Computed values

According to r²SCAN with HSE06 band edges, Zr vacancy in Ba2PtZrO6 (Fm-3m) (in the growth that favours it most) (remark: further charges may be stable) has a formation energy at the VBM for charge state -3 of 6.98 eV and a formation energy at the VBM for charge state -4 of 8.18 eV.
According to r²SCAN with HSE06 band edges, a missing hydrogen atom in Sr₂MgH₆ (strontium magnesium hydride) (P3̄m1) (in equilibrium with the phases into which the crystal would decompose) has a formation energy at the VBM for charge state +1 of -1.78 eV, a formation energy at the VBM for charge state 0 of 0.79 eV and a formation energy at the VBM for charge state -1 of 4.00 eV.
According to r²SCAN with HSE06 band edges, silicon replacing gallium in ordered Ga₀.₈₇₅Al₀.₁₂₅P (F4̄3m) (site 4a at 0 0 0, in the growth that favours it most) has a formation energy at the VBM for charge state +1 of -0.95 eV, a formation energy at the VBM for charge state 0 of 1.28 eV and a formation energy at the VBM for charge state -1 of 3.75 eV.
At the r²SCAN with HSE06 band edges level, a hydrogen interstitial defect in Ba₃W₂O₉ (barium tungsten oxide) (R3̄c) (in the growth that favours it most) shows a formation energy at the VBM for charge state +1 of -2.08 eV and a formation energy at the VBM for charge state -1 of 5.59 eV.
At the r²SCAN with HSE06 band edges level, O vacancy in Sr6TiO8 (Fm-3m) (site 24e at 0.2 0 0, in the growth that favours it most) (remark: further charges may be stable) shows a formation energy at the VBM for charge state +2 of -6.29 eV, a formation energy at the VBM for charge state +1 of -3.46 eV and a formation energy at the VBM for charge state 0 of 0.55 eV.
According to r²SCAN with HSE06 band edges, cadmium replacing gallium in α-gallium nitride (in the growth that favours it most) has a formation energy at the VBM for charge state 0 of 3.96 eV and a formation energy at the VBM for charge state -1 of 4.75 eV.
At the r²SCAN with HSE06 band edges level, terbium replacing potassium in trigonal potassium hexafluorogermanate (in the growth that favours it most) shows a formation energy at the VBM for charge state +2 of -7.81 eV and a formation energy at the VBM for charge state 0 of 3.57 eV.
According to r²SCAN with HSE06 band edges, Ta on Mo's site in MoO3 (Pna21) (in the growth that favours it most) has a formation energy at the VBM for charge state 0 of 2.29 eV and a formation energy at the VBM for charge state -1 of 3.21 eV.
According to r²SCAN with HSE06 band edges, C on B's site in YWB4 (Pbam) (site 4h at 0.13 0.97 0.5, in the growth that favours it most) has a formation energy at the VBM for charge state +1 of 0.62 eV and a formation energy at the VBM for charge state 0 of 1.03 eV.
According to r²SCAN+rVV10 with HSE06 band edges, Cd on Mg's site in MgCd3Te4 (Amm2) (in the growth that favours it most) has a formation energy at the VBM for charge state 0 of -0.01 eV.
According to r²SCAN+rVV10 with HSE06 band edges, aluminum replacing silicon in chalcopyrite ZnSiSb₂ (in the growth that favours it most) has a formation energy at the VBM for charge state 0 of 0.20 eV and a formation energy at the VBM for charge state -1 of 0.21 eV.
According to r²SCAN+rVV10 with HSE06 band edges, Zn vacancy in CdZn2Te3 (Cc) (site 4a at 0.0 0.25 0.5, in the growth that favours it most) has a formation energy at the VBM for charge state +3 of 2.38 eV, a formation energy at the VBM for charge state +2 of 2.16 eV, a formation energy at the VBM for charge state 0 of 1.77 eV and a formation energy at the VBM for charge state -2 of 2.53 eV.